Calculated properties

InFrO2 in I-42d by r2SCAN shifted to the HSE06 gap → refractive index at 589 nm (E ⊥ c) 1.96, n (E ∥ c, λ = 589 nm) 1.93
CrKF3 in P4/mmm by r2SCAN+U → mh (∥ ab) 36 m_0, effective hole mass along the crystallographic c axis 3.4 m_0
Pd3IrBa2Sb4 in P-4m2 by r2SCAN → PDOS(EF) of barium 5d orbitals per eV per atom of Ba 0.49, PDOS(EF) of iridium 5d orbitals per eV per atom of Ir 1.20, PDOS(EF) of palladium 4d orbitals per eV per atom of Pd 0.31, PDOS(EF) of antimony 5s orbitals per eV per atom of Sb 0.055, PDOS(EF) of antimony 5p orbitals per eV per atom of Sb 0.50
CsTl2NpBr8 in P2/m by r2SCAN+U → density of electronic states at εF 0.17 per eV per atom
Cu2ThSb2 in P-3m1, under biaxial strain of +1.5% in the (0001) plane by OFR2 → density of electronic states g(E) within roughly 0.2 eV on either side of the Fermi level 0.103 states/eV per atom, energy relative to the unstrained structure 6.749 meV atom⁻¹, mean in-plane normal stress in the tension-positive convention 2.708 GPa
largely disordered CdRe on amorphous Al2O3 with 4.5 O/nm² between them by r2SCAN with HSE06 band edges (remark: a learned potential made the glass; doubtful) → p-type barrier height 3.583 eV
Pt2PdSc3 in P-3m1 by r2SCAN → V/N 17.7 Å3/atom
Li2Cs2GeO4 in P-1, at 300 kelvin by r2SCAN → a-axis phonon thermal conductivity κph 1.3 W/(m K), lattice thermal conductivity along the b axis 1.2 W/(m K), lattice thermal conductivity along the c axis 0.79 W/(m K)
BaAl2O7B2 in R32, excess electron self-trapped as a small polaron by r2SCAN → energy gain upon self-trapping 0.16 eV, energy level below the conduction band minimum 2.51 eV, lattice deformation energy 2.35 eV
NiY2Ca in P4/mmm by r2SCAN → magnetic moment per atom 0.00 Bohr magnetons per atom
cascandite (CaScSi3O9H) by r2SCAN → static dielectric constant ε0 8.0
Li3TaO4 in P2/c by r2SCAN → energy above the ground-state hull 0.0 meV atom⁻¹, atomization energy per atom 5.71 eV atom⁻¹, mass density 5.92 g/cc, formation energy with SOC -2.707 eV atom⁻¹
CrBaC in P4/nmm by r2SCAN+rVV10 → modulus of elasticity in shear 19.4 GPa, modulus of elasticity 50.6 GPa, Poisson's ratio (μ) 0.30, mass density 5.03 g/cc, inverse volume compressibility 41.3 GPa, universal anisotropy 16
NbAg3Te4 in P-43m by r2SCAN+rVV10 and r2SCAN → largest longitudinal piezoelectric stress constant 0.13 C m⁻², maximum longitudinal piezoelectric strain constant 7.5 pC/N, largest piezoelectric shear constant d 13.0 pC/N, magnitude of dh 0.0 pC/N, maximum longitudinal piezoelectric voltage coefficient g33* 108 mV m/N, maximum piezoelectric coupling k² for the thickness mode 0.7 %
ZnO (11-20) covered by Ag2ZnSnS4 (001) by r2SCAN+rVV10 → ideal work of separation (W_sep) 1.03 J m⁻², shortest interatomic distance across the interface 2.21 Å, potential step due to the interface dipole -0.742 eV
Hf3O3N2 in Cm by r2SCAN → energy above the ground-state hull 58 meV atom⁻¹, atomization energy per atom 7.58 eV atom⁻¹, mass density 9.08 g/cc, formation energy with SOC -2.926 eV atom⁻¹
Ca2Au7Al3 in P2/m by r2SCAN → enthalpy of formation -0.59 eV atom⁻¹
Ag2GeS3 (110) covered by Bi (01-12) by r2SCAN+rVV10 (remark: this method failed a lab check: work of separation) → ideal work of separation (W_sep) 0.56 J m⁻²
Mn2Li2Si2O7 in Ama2 by r2SCAN+U+rVV10 → modulus of elasticity in shear 52 GPa, modulus of elasticity 134 GPa
InZn2Zr3 in P4/mmm by PBEsol → calculated bandgap 0.00 eV
SnPtO4 in I41md by r2SCAN → phonon cut-off frequency ν_max 788 cm^-1, average phonon frequency 399 cm^-1, Debye temperature θD from the average phonon frequency 766 K, widest phononic band gap 210 cm^-1, ZPE 74.2 meV atom⁻¹, specific heat capacity at constant volume cV (T = 298 K) 0.286 J g⁻¹ K⁻¹
ZnCuNi in Imm2 by r2SCAN → hyperbolic bandwidth 0.00 eV, average interband ε₂ between 800 and 2500 nm 27
CeP5 in P21/m by r2SCAN → highest spin moment in any atom-centred sphere 0.95 μB
amorphous Hf77Si15Zr8 oxynitride with 22% N by r2SCAN+rVV10 (remark: a learned potential made the glass) → 300 K min. thermal conductivity (Cahill-Pohl) 0.88 W/(m K), high-T Cahill-Watson-Pohl minimum thermal conductivity 0.96 W/(m K), longitudinal acoustic (LA) sound velocity vLA 4.64 km s⁻¹, transverse speed of sound 2.45 km s⁻¹
SnGe4Se3Te2 in I4mm by r2SCAN → orientationally averaged effective hole mass (harmonic average) 0.126 m_0
IrCr2B6 in Cmcm by r2SCAN → mass density 8.00 g/cc, energy relative to the most stable decomposition products 13 meV atom⁻¹, atomization energy per atom 5.99 eV atom⁻¹, DOS at EF 0.23 per eV per atom
Nb3KO8 in Cmcm, Cl on the O site (ClO), 8f (0, 0.43, 0.56) by r2SCAN with HSE06 band edges (remark: further charges may be stable) → no. of unpaired e⁻ (charge +1) 0.00, no. of unpaired e⁻ (charge 0) 1
Ta2Si in P-3m1, under biaxial strain of -3% in the (10-10) plane by MACE-MPA-0 (machine-learned potential) (remark: without LO-TO splitting) → highest phonon wavenumber at q = 0 (without LO–TO splitting) 406 cm^-1
Os2TlKO8 in C2/m by r2SCAN → hole eff. mass (b direction) 8.0 m_0
MgBa2O2Cl2 in I4/mmm by r2SCAN → effective mass of conduction electrons within the a–b plane 0.44 m_0, electron effective mass along the c axis 0.80 m_0
MnYCsCl6 in P312 by r2SCAN+U+rVV10 → energy above the ground-state hull 42 meV atom⁻¹, mass density 2.71 g/cc
SrMo2O11Se2 in P-1 by r2SCAN and r2SCAN+rVV10 → static dielectric constant ε0 11.0